Computed values

Within DFT (r2SCAN), Ba3In3Sn8 (Immm) is found to have a volume-normalized absorption cross section of a small nanosphere in water (400–700 nm) of 14 μm²/μm³ and a volume-normalized absorption cross section of a small nanosphere in water (700–1350 nm) of 3.9 μm²/μm³.
the Mn-Ni-Ir compound MnNiIr6 (P4/mmm) was studied in DFT (r2SCAN), where its volume-normalized absorption cross section of a small nanosphere in water (400–700 nm) equals 7.2 μm²/μm³ and its volume-normalized absorption cross section of a small nanosphere in water (700–1350 nm) equals 2.5 μm²/μm³.
Within DFT (r2SCAN), ScPd2Si (scandium palladium silicide) (Cmcm) is found to have a volume-normalized absorption cross section of a small nanosphere in water (400–700 nm) of 16 μm²/μm³ and a volume-normalized absorption cross section of a small nanosphere in water (700–1350 nm) of 5.7 μm²/μm³.
Zr2In (C2/m) was studied in DFT (r2SCAN), where its volume-normalized absorption cross section of a small nanosphere in water (400–700 nm) equals 12 μm²/μm³ and its volume-normalized absorption cross section of a small nanosphere in water (700–1350 nm) equals 4.5 μm²/μm³.
Within DFT (r2SCAN), the V-Ga-Al compound VGaAl (Cmmm) is found to have a volume-normalized absorption cross section of a small nanosphere in water (400–700 nm) of 10 μm²/μm³ and a volume-normalized absorption cross section of a small nanosphere in water (700–1350 nm) of 5.2 μm²/μm³.
PdGe (palladium germanide) (P6_3/mmc) was studied in DFT (r2SCAN), where its volume-normalized absorption cross section of a small nanosphere in water (400–700 nm) equals 21 μm²/μm³ and its volume-normalized absorption cross section of a small nanosphere in water (700–1350 nm) equals 6.2 μm²/μm³.
Ca6AgZn (I4/mmm) was studied in DFT (r2SCAN), where its volume-normalized absorption cross section of a small nanosphere in water (400–700 nm) equals 63 μm²/μm³ and its volume-normalized absorption cross section of a small nanosphere in water (700–1350 nm) equals 4.8 μm²/μm³.
Within DFT (r2SCAN), the Sr-Pt-Ag compound Sr4PtAg3 (Pmm2) is found to have a volume-normalized absorption cross section of a small nanosphere in water (400–700 nm) of 33 μm²/μm³ and a volume-normalized absorption cross section of a small nanosphere in water (700–1350 nm) of 9.2 μm²/μm³.
Within DFT (r2SCAN), ordered Ba0.5Ca0.5Ga2 (Imm2) is found to have a volume-normalized absorption cross section of a small nanosphere in water (400–700 nm) of 9.2 μm²/μm³ and a volume-normalized absorption cross section of a small nanosphere in water (700–1350 nm) of 2.9 μm²/μm³.
the Ca-Y-Pd compound CaYPd4 (F-43m) was studied in DFT (r2SCAN), where its volume-normalized absorption cross section of a small nanosphere in water (400–700 nm) equals 18 μm²/μm³ and its volume-normalized absorption cross section of a small nanosphere in water (700–1350 nm) equals 5.1 μm²/μm³.
Within DFT (r2SCAN), ordered Hf2.5Ti0.5In (I4/mmm) is found to have a volume-normalized absorption cross section of a small nanosphere in water (400–700 nm) of 14 μm²/μm³ and a volume-normalized absorption cross section of a small nanosphere in water (700–1350 nm) of 4.8 μm²/μm³.
SrCo2Sb2 (strontium cobalt antimonide) (I4/mmm) was studied in DFT (r2SCAN), where its volume-normalized absorption cross section of a small nanosphere in water (400–700 nm) equals 21 μm²/μm³ and its volume-normalized absorption cross section of a small nanosphere in water (700–1350 nm) equals 8.1 μm²/μm³.